DFT results

Electrons as charge carriers in ordered W0.75Mo0.25S2 in P-6m2 was studied in HSE06 + SOC, where its thermoelectric power (TEP) at 900 K with doping of 1e+18 per cubic centimetre equals -664 μV K⁻¹, its thermoelectric power (TEP) at 900 K with doping of 1e+19 per cubic centimetre equals -468 μV K⁻¹, its thermoelectric power (TEP) at 900 K with doping of 1e+20 per cubic centimetre equals -281 μV K⁻¹ and its thermoelectric power (TEP) at 900 K with doping of 1e+21 per cubic centimetre equals -136 μV K⁻¹.

P-type carriers in Bi2 S6 Sr5 Te2 in P-3m1 was studied in HSE06 + SOC, where its thermoelectric power (TEP) at 900 K with doping of 1e+18 per cubic centimetre equals 24 μV K⁻¹, its thermoelectric power (TEP) at 900 K with doping of 1e+19 per cubic centimetre equals 296 μV K⁻¹ and its thermoelectric power (TEP) at 900 K with doping of 1e+20 per cubic centimetre equals 130 μV K⁻¹.

P-type carriers in Cs1 Cu3 O2 in P-3m1 was studied in HSE06 + SOC, where its thermoelectric power (TEP) at 900 K with doping of 1e+18 per cubic centimetre equals 747 μV K⁻¹, its thermoelectric power (TEP) at 900 K with doping of 1e+19 per cubic centimetre equals 548 μV K⁻¹, its thermoelectric power (TEP) at 900 K with doping of 1e+20 per cubic centimetre equals 352 μV K⁻¹ and its thermoelectric power (TEP) at 900 K with doping of 1e+21 per cubic centimetre equals 166 μV K⁻¹.

Electrons as charge carriers in Ba2 Ca1 O6 W1 in C2/m was studied in r²SCAN + SOC, where its thermoelectric power (TEP) at 900 K with doping of 1e+18 per cubic centimetre equals -747 μV K⁻¹, its thermoelectric power (TEP) at 900 K with doping of 1e+19 per cubic centimetre equals -549 μV K⁻¹, its thermoelectric power (TEP) at 900 K with doping of 1e+20 per cubic centimetre equals -352 μV K⁻¹ and its thermoelectric power (TEP) at 900 K with doping of 1e+21 per cubic centimetre equals -165 μV K⁻¹.